Crystal & Space group & Theory & Remark & Bulk over shear modulus & Longitudinal sound speed [km/s] & Transverse sound speed [km/s] & Mean sound speed [km/s] & Debye temperature [K] & Minimum lattice thermal conductivity [W/(m K)] \\
\hline
SnInBa & P63/mmc & DFT (r2SCAN) & metallic, and in good metals electrons carry most of the heat & 1.58 & 3.29 & 1.93 & 2.14 & 195 & 0.37 \\